DFT results

GFN1-xTB (tight binding) run on Ge finished: unit-cell volume (8 atoms) = 195.1 Å³, volume per atom = 24.38 Å³
PBEsol run on HfTiZr2O8 (C222) finished: cell volume = 321.1 Å³, number of atoms in the cell = 24
r2SCAN+SOC run on Al3PAsSb (P3m1) finished: cell volume = 144.7 Å³, number of formula units Z = 1, volume per atom = 24.12 Å³
r2SCAN run on Ti2Ge (P-62m) finished: cell volume (Z = 3) = 146.2 Å³